Computed values

compound, space group, method, remark, result
ScPd5Au6, Immm, DFT-r2SCAN, -, energy above hull 26 meV/atom; cohesive energy 4.11 eV/atom; states at Fermi level 0.41 per eV per atom; unenhanced Sommerfeld coefficient 11.6 mJ/(mol K²); density 14.8 g/cm³; formation energy with spin-orbit coupling -0.362 eV/atom
Co4Fe3, Cm, DFT-r2SCAN, -, energy above hull 71 meV/atom; cohesive energy 4.82 eV/atom; states at Fermi level 0.64 per eV per atom; unenhanced Sommerfeld coefficient 10.64 mJ/(mol K²); density 8.45 g/cm³
Al3Pd2RhZr3, P-62m, DFT-r2SCAN, -, energy above hull 16 meV/atom; cohesive energy 5.44 eV/atom; states at Fermi level 0.56 per eV per atom; unenhanced Sommerfeld coefficient 11.97 mJ/(mol K²); density 7.04 g/cm³
HfTiZn, P4/nmm, DFT-r2SCAN, -, energy above hull 9 meV/atom; cohesive energy 4.35 eV/atom; states at Fermi level 0.88 per eV per atom; unenhanced Sommerfeld coefficient 6.18 mJ/(mol K²); density 9.08 g/cm³; formation energy with spin-orbit coupling -0.183 eV/atom
As2Po, P-3m1, r²SCAN+rVV10, -, energy above hull 111 meV/atom; cohesive energy 2.75 eV/atom; states at Fermi level 0.09 per eV per atom; unenhanced Sommerfeld coefficient 0.66 mJ/(mol K²); density 7.67 g/cm³; formation energy with spin-orbit coupling 0.120 eV/atom
Pd8SrZn4, I4/mmm, DFT-r2SCAN, -, energy above hull 46 meV/atom; cohesive energy 3.63 eV/atom; states at Fermi level 0.32 per eV per atom; unenhanced Sommerfeld coefficient 9.9 mJ/(mol K²); density 9.70 g/cm³
As8Au3O10Sm10, I4/m, DFT-r2SCAN, 4f levels left out, energy above hull 0.0 meV/atom; states at Fermi level 0.05 per eV per atom; unenhanced Sommerfeld coefficient 3.7 mJ/(mol K²); density 7.90 g/cm³; formation energy with spin-orbit coupling -2.440 eV/atom
CrMnRh2, P4/mmm, DFT-r2SCAN, -, energy above hull 0.0 meV/atom; cohesive energy 4.69 eV/atom; states at Fermi level 1.08 per eV per atom; unenhanced Sommerfeld coefficient 10.16 mJ/(mol K²); density 9.53 g/cm³
RuPd4Al5, P4/mmm, DFT-r2SCAN, -, energy above hull 27 meV/atom; cohesive energy 4.96 eV/atom; states at Fermi level 0.25 per eV per atom; unenhanced Sommerfeld coefficient 5.9 mJ/(mol K²); density 7.85 g/cm³
Li2MnSe4V, P2/m, DFT-r2SCAN, -, energy above hull 12 meV/atom; cohesive energy 3.73 eV/atom; states at Fermi level 0.33 per eV per atom; unenhanced Sommerfeld coefficient 6.24 mJ/(mol K²); density 4.80 g/cm³
Ba2N (dibarium nitride), P-3m1, r²SCAN+rVV10, -, energy above hull 0.0 meV/atom; cohesive energy 3.72 eV/atom; states at Fermi level 0.60 per eV per atom; unenhanced Sommerfeld coefficient 4.23 mJ/(mol K²); density 4.62 g/cm³
Al2Mo5Ti, P-4m2, DFT-r2SCAN, -, energy above hull 1 meV/atom; cohesive energy 5.28 eV/atom; states at Fermi level 0.49 per eV per atom; unenhanced Sommerfeld coefficient 9.36 mJ/(mol K²); density 7.91 g/cm³
AsLa2P3Pt4, P-4m2, DFT-r2SCAN, -, energy above hull 112 meV/atom; cohesive energy 5.45 eV/atom; states at Fermi level 0.25 per eV per atom; unenhanced Sommerfeld coefficient 5.9 mJ/(mol K²); density 11.02 g/cm³; formation energy with spin-orbit coupling -1.075 eV/atom
NbNi4P4Ti4, I4/m, DFT-r2SCAN, -, energy above hull 0.0 meV/atom; cohesive energy 5.48 eV/atom; states at Fermi level 0.74 per eV per atom; unenhanced Sommerfeld coefficient 22.8 mJ/(mol K²); density 6.38 g/cm³
AgZn2, C2/m, DFT-r2SCAN, -, energy above hull 18 meV/atom; cohesive energy 1.97 eV/atom; states at Fermi level 0.23 per eV per atom; unenhanced Sommerfeld coefficient 1.65 mJ/(mol K²); density 8.74 g/cm³
CaK8Te6, I-42m, r²SCAN+rVV10, -, energy above hull 11 meV/atom; cohesive energy 2.90 eV/atom; states at Fermi level 0.28 per eV per atom; unenhanced Sommerfeld coefficient 9.8 mJ/(mol K²); density 3.40 g/cm³; formation energy with spin-orbit coupling -1.249 eV/atom
Sc6Ga2CN, Fm-3m, DFT-r2SCAN, -, energy above hull 0.0 meV/atom; cohesive energy 5.27 eV/atom; states at Fermi level 0.35 per eV per atom; unenhanced Sommerfeld coefficient 8.3 mJ/(mol K²); density 4.20 g/cm³
PdTiZr, Amm2, DFT-r2SCAN, -, energy above hull 49 meV/atom; cohesive energy 5.25 eV/atom; states at Fermi level 1.12 per eV per atom; unenhanced Sommerfeld coefficient 7.89 mJ/(mol K²); density 7.52 g/cm³
Mg3Cu8Ag, P3m1, DFT-r2SCAN, -, energy above hull 10 meV/atom; cohesive energy 3.35 eV/atom; states at Fermi level 0.33 per eV per atom; unenhanced Sommerfeld coefficient 9.2 mJ/(mol K²); density 6.89 g/cm³
Mg2RhSc3, Cmmm, DFT-r2SCAN, -, energy above hull 11 meV/atom; cohesive energy 3.87 eV/atom; states at Fermi level 0.61 per eV per atom; unenhanced Sommerfeld coefficient 8.58 mJ/(mol K²); density 3.82 g/cm³
RhSnSr, C2/m, DFT-r2SCAN, -, energy above hull 30 meV/atom; cohesive energy 4.17 eV/atom; states at Fermi level 0.41 per eV per atom; unenhanced Sommerfeld coefficient 2.88 mJ/(mol K²); density 6.53 g/cm³; formation energy with spin-orbit coupling -0.666 eV/atom
Mn3PaSe6, R3, DFT-r2SCAN, -, energy above hull 66 meV/atom; cohesive energy 4.17 eV/atom; states at Fermi level 0.38 per eV per atom; unenhanced Sommerfeld coefficient 9.0 mJ/(mol K²); density 6.02 g/cm³; formation energy with spin-orbit coupling -1.052 eV/atom
RuV2W, Fm-3m, DFT-r2SCAN, -, energy above hull 39 meV/atom; cohesive energy 6.14 eV/atom; states at Fermi level 0.34 per eV per atom; unenhanced Sommerfeld coefficient 3.20 mJ/(mol K²); density 11.6 g/cm³; formation energy with spin-orbit coupling -0.234 eV/atom
C2InTi3 MAX phase, -, DFT-r2SCAN, -, energy above hull 0.0 meV/atom; cohesive energy 6.17 eV/atom; states at Fermi level 0.27 per eV per atom; unenhanced Sommerfeld coefficient 3.90 mJ/(mol K²); density 5.84 g/cm³